First-principles data

* PrPd2H2 (praseodymium palladium hydride) [P6/mmm]: PBEsol, harmonic S_vib (298 K, PBEsol) 137.5 J/(mol K), lowest phonon frequency at cell-doubling q-points (PBEsol, negative if imaginary) 52 cm⁻¹, PBEsol maximum zone-center phonon frequency without the nonanalytic term 1316 cm⁻¹, centroid of the PBEsol phonon density of states 407 cm⁻¹, phonon zero-point energy (ZPE) with the PBEsol functional 75.6 meV atom⁻¹, upper bound over lower bound of the lowest phononic bandgap from DFT-PBEsol (taken as 1 without a gap) 2.12
* SmAg2In [Fm-3m]: PBEsol, harmonic S_vib (298 K, PBEsol) 188.0 J/(mol K), lowest phonon frequency at cell-doubling q-points (PBEsol, negative if imaginary) 20 cm⁻¹, PBEsol maximum zone-center phonon frequency without the nonanalytic term 138 cm⁻¹, centroid of the PBEsol phonon density of states 94 cm⁻¹, phonon zero-point energy (ZPE) with the PBEsol functional 17.6 meV atom⁻¹, upper bound over lower bound of the lowest phononic bandgap from DFT-PBEsol (taken as 1 without a gap) 1
* Li3SmSb2 (lithium samarium antimonide) [P-3m1]: PBEsol, harmonic S_vib (298 K, PBEsol) 189.6 J/(mol K), lowest phonon frequency at cell-doubling q-points (PBEsol, negative if imaginary) 43 cm⁻¹, PBEsol maximum zone-center phonon frequency without the nonanalytic term 398 cm⁻¹, centroid of the PBEsol phonon density of states 205 cm⁻¹, phonon zero-point energy (ZPE) with the PBEsol functional 38.1 meV atom⁻¹, upper bound over lower bound of the lowest phononic bandgap from DFT-PBEsol (taken as 1 without a gap) 1.42